DFT results

Task: estimate the r2SCAN result for BaCu$_{2}$Si in R-3m, #166.
Answer: shear modulus 29.8 GPa, Young's modulus 77.4 GPa, Poisson ratio 0.30, density 5.72 g/cm³, hydrostatic bulk modulus 63.0 GPa and universal anisotropy index 3.1

Task: estimate the r2SCAN result for SrCd3O4 in Imm2.
Answer: shear modulus 25 GPa and Young's modulus 69 GPa

Q: What does r2SCAN give for Hf$_{3}$Pd$_{5}$In in P4/nmm, #129?
A: The shear modulus is 45 GPa and the Young's modulus is 123 GPa.

Q: What does r2SCAN give for La$_{2}$Ag$_{4}$InAl$_{3}$ in P-4m2, #115?
A: The shear modulus is 30.8 GPa, the Young's modulus is 81.9 GPa, the Poisson ratio is 0.33, the density is 6.79 g/cm³, the hydrostatic bulk modulus is 79.5 GPa and the universal anisotropy index is 0.47.

Task: estimate the r²SCAN+rVV10 result for MgIn$_{2}$As$_{2}$Se$_{2}$S$_{2}$ in P-3m1, #164.
Answer: shear modulus 18 GPa and Young's modulus 45 GPa

Q: What does r2SCAN give for BaYZn$_{3}$GaO$_{7}$ in P6$_{3}$mc, #186?
A: The shear modulus is 45.4 GPa, the Young's modulus is 122 GPa, the Poisson ratio is 0.34, the density is 5.60 g/cm³, the hydrostatic bulk modulus is 128 GPa and the universal anisotropy index is 0.07.

Task: estimate the r2SCAN result for CaRuPdGe2 in I-4m2.
Answer: shear modulus 60.3 GPa, Young's modulus 153 GPa, Poisson ratio 0.27, density 7.18 g/cm³, hydrostatic bulk modulus 108 GPa and universal anisotropy index 0.19

Task: estimate the r2SCAN result for MgNi$_{2}$Ga in Fm-3m, #225.
Answer: shear modulus 45.8 GPa, Young's modulus 124 GPa, Poisson ratio 0.35, density 7.01 g/cm³, hydrostatic bulk modulus 138 GPa and universal anisotropy index 6.3

Q: What does r2SCAN give for La3Mn2N5 in Immm?
A: The shear modulus is 87.6 GPa, the Young's modulus is 219 GPa, the Poisson ratio is 0.25, the density is 6.78 g/cm³, the hydrostatic bulk modulus is 147 GPa and the universal anisotropy index is 0.21.

Q: What does r²SCAN+rVV10 give for BaYS$_{2}$ in R-3m, #166?
A: The shear modulus is 42.7 GPa, the Young's modulus is 107 GPa, the Poisson ratio is 0.25, the density is 4.71 g/cm³, the hydrostatic bulk modulus is 70.3 GPa and the universal anisotropy index is 1.3.

Q: What does r2SCAN give for W$_{2}$N in P6$_{3}$/mmc, #194?
A: The shear modulus is 141 GPa, the Young's modulus is 376 GPa, the Poisson ratio is 0.33, the density is 17.4 g/cm³, the hydrostatic bulk modulus is 374 GPa and the universal anisotropy index is 0.50.
In the lab, W2N (cubic, Fm-3m) shows a density of 17.8 g/cm³ (298 K). In the lab, W2N (fcc, Fm-3m) shows a Young's modulus of 295 GPa (film, 298 K, nanoindentation).

Q: What does r2SCAN give for ZrSn$_{2}$O$_{6}$ in Pbcn, #60?
A: The shear modulus is 84 GPa and the Young's modulus is 219 GPa.